Simulation summary

| crystal | functional | remark | result |
|---|---|---|---|
| BaTiF₆(112̄0) with a MgB₂(101̄1) overlayer | r2SCAN+rVV10 | this method failed a lab check: work of separation | ideal work of separation 0.62 J m⁻² |
| F-43m BAs(110) on Pnma SrSnO3(001) | r2SCAN+rVV10 | - | ideal work of separation 2.61 J m⁻²; shortest nearest-neighbour distance across the interface 1.41 angstrom; interface dipole potential step ΔV 1.08 eV |
| YMg(110) with a ZrIr₃(110) overlayer | r2SCAN+rVV10 | - | ideal work of separation 4.81 J m⁻²; shortest nearest-neighbour distance across the interface 2.65 angstrom; Φ(film) − Φ(substrate) 1.04 eV |
| Ti₂N(110) with a TiN(100) overlayer | r2SCAN+rVV10 | - | ideal work of separation 3.44 J m⁻²; shortest nearest-neighbour distance across the interface 1.95 angstrom; Φ(film) − Φ(substrate) -0.550 eV |
| NaF(100) with a Se(101̄0) overlayer | r2SCAN+rVV10 | - | ideal work of separation 0.225 J m⁻²; shortest nearest-neighbour distance across the interface 2.96 angstrom; interface dipole potential step ΔV 0.404 eV |
| ZnSnP₂(110) with an YNiBi(110) overlayer | r2SCAN+rVV10 | - | ideal work of separation 1.55 J m⁻²; shortest nearest-neighbour distance across the interface 2.29 angstrom; interface dipole potential step ΔV -1.09 eV |
| AlAs(110) with a ScGe(010) overlayer | r2SCAN+rVV10 | this method failed a lab check: work of separation | ideal work of separation 1.38 J m⁻² |
| BaCO₃(001) with a ZnO(101̄0) overlayer, fit 4 | r2SCAN+rVV10 | - | ideal work of separation 0.736 J m⁻²; shortest nearest-neighbour distance across the interface 1.99 angstrom; interface dipole potential step ΔV 2.31 eV |
| SrSb₂O₆(112̄0) with a NdAlO₃(0001) overlayer | r2SCAN+rVV10 | - | ideal work of separation 2.15 J m⁻²; shortest nearest-neighbour distance across the interface 1.85 angstrom; interface dipole potential step ΔV -0.35 eV |
| Immm V3B4(110) on Fm-3m TiN(100), fit 2 | r2SCAN+rVV10 | - | ideal work of separation 3.65 J m⁻²; shortest nearest-neighbour distance across the interface 2.04 angstrom; Φ(film) − Φ(substrate) 1.95 eV |
| KAlF₄(001) with a FeNi₃(100) overlayer | r2SCAN+rVV10 | this method failed a lab check: work of separation | ideal work of separation 0.201 J m⁻² |
| P63mc AlN(10-10) on I41/a HfGeO4(001) | r2SCAN+rVV10 | - | ideal work of separation 1.47 J m⁻²; shortest nearest-neighbour distance across the interface 1.81 angstrom; interface dipole potential step ΔV 0.00934 eV |
| NbSi₂(0001) with a FePt(101) overlayer | r2SCAN+rVV10 | - | ideal work of separation 4.23 J m⁻²; shortest nearest-neighbour distance across the interface 2.43 angstrom; Φ(film) − Φ(substrate) 0.79 eV |
| YPO₄(100) with a body-centered cubic W(110) overlayer, fit 2 | r2SCAN+rVV10 | this method failed a lab check: work of separation | ideal work of separation 1.00 J m⁻² |
| hexagonal MoTe₂(0001) with a CuNbO₃(021) overlayer | r2SCAN+rVV10 | - | ideal work of separation 0.338 J m⁻²; shortest nearest-neighbour distance across the interface 2.91 angstrom; interface dipole potential step ΔV 0.345 eV |
| I-42d ZnSnP2(110) on I-42d CuGaSe2(110) | r2SCAN+rVV10 | - | ideal work of separation 1.56 J m⁻²; shortest nearest-neighbour distance across the interface 2.21 angstrom; interface dipole potential step ΔV -0.0202 eV |
| rhombohedral Ga₂O₃(0001) with a HfS₂(0001) overlayer | r2SCAN+rVV10 | - | ideal work of separation 0.39 J m⁻²; shortest nearest-neighbour distance across the interface 2.72 angstrom; interface dipole potential step ΔV -0.66 eV |
| P63/mmc GaS(0001) on Fm-3m ZrO2(111) | r2SCAN+rVV10 | - | ideal work of separation 0.465 J m⁻²; shortest nearest-neighbour distance across the interface 3.26 angstrom; interface dipole potential step ΔV -0.673 eV |
| Pd(111)/S-terminated Ti₂SC(0001) (211 MAX type) | r2SCAN+rVV10 | this method failed its lab check | ideal work of separation 2.14 J m⁻²; work of adhesion (lesser of the work of separation and twice the metal surface energy) 2.14 J m⁻²; contact angle θ 82 degrees |
| cubic ZnS(110) with a MoO₃(100) overlayer | r2SCAN+rVV10 | - | ideal work of separation 0.30 J m⁻²; shortest nearest-neighbour distance across the interface 2.20 angstrom; interface dipole potential step ΔV 0.36 eV |
| Au(111)/B-terminated ReB₂(0001) (rhenium diboride type) | r2SCAN+rVV10 | - | ideal work of separation 1.58 J m⁻²; work of adhesion (lesser of the work of separation and twice the metal surface energy) 1.58 J m⁻²; contact angle θ 73 degrees; equilibrium interfacial distance d_0 2.24 angstrom |
| Ia-3 Lu2O3(100) on I41/a CaMoO4(001) | r2SCAN+rVV10 | - | ideal work of separation 1.40 J m⁻²; shortest nearest-neighbour distance across the interface 2.15 angstrom; interface dipole potential step ΔV 0.150 eV |
| Ir(001) on HfO2(001) (tetragonal zirconia structure) | r2SCAN+rVV10 | this method failed a lab check: a work of adhesion's change between two substrates | ideal work of separation 1.82 J m⁻²; work of adhesion (lesser of the work of separation and twice the metal surface energy) 1.82 J m⁻²; contact angle θ 119 degrees |
| Pm-3m Ti3InN(100) on P4/mmm Ba2Nb5O9(001) | r2SCAN+rVV10 | - | ideal work of separation 3.53 J m⁻²; shortest nearest-neighbour distance across the interface 2.00 angstrom; Φ(film) − Φ(substrate) 0.550 eV |
| Pm-3m LaCd(110) on P4/nmm WO3(001), fit 2 | r2SCAN+rVV10 | this method failed a lab check: work of separation | ideal work of separation 2.69 J m⁻² |
| YSb(100) with a Sn(100) overlayer | r2SCAN+rVV10 | - | ideal work of separation 0.755 J m⁻²; shortest nearest-neighbour distance across the interface 2.98 angstrom; Φ(film) − Φ(substrate) 0.0141 eV |
| CaSb₂O₆(101̄1) with an InSe(0001) (P6̄m2) overlayer | r2SCAN+rVV10 | - | ideal work of separation 0.29 J m⁻²; shortest nearest-neighbour distance across the interface 2.82 angstrom; interface dipole potential step ΔV -0.50 eV |
| Na₂S(111) with a NaF(100) overlayer | r2SCAN+rVV10 | - | ideal work of separation 0.283 J m⁻²; shortest nearest-neighbour distance across the interface 2.35 angstrom; interface dipole potential step ΔV 0.142 eV |
| Fm-3m CaO(100) on F-43m InAs(110) | r2SCAN+rVV10 | - | ideal work of separation 0.436 J m⁻²; shortest nearest-neighbour distance across the interface 2.24 angstrom; interface dipole potential step ΔV -1.80 eV |
| NbAs₂(201̄) with a Li(100) overlayer | r2SCAN+rVV10 | - | ideal work of separation 2.22 J m⁻²; shortest nearest-neighbour distance across the interface 2.38 angstrom; Φ(film) − Φ(substrate) -1.97 eV |
| CoSi(100) with a TaC(100) overlayer | r2SCAN+rVV10 | - | ideal work of separation 2.84 J m⁻²; shortest nearest-neighbour distance across the interface 1.99 angstrom; Φ(film) − Φ(substrate) -1.05 eV |
| InGaN₂(100) [wurtzite (11-20)] with a BaSrTi₂O₆(110) [perovskite (100)] overlayer | r2SCAN+rVV10 | - | ideal work of separation 2.74 J m⁻²; shortest nearest-neighbour distance across the interface 1.97 angstrom; interface dipole potential step ΔV 0.23 eV |